DFT results

Crystal & Theory & Magnetic moment per formula unit [μB] \\
\hline
stannite-type CZGeS & r2SCAN & 0.00 \\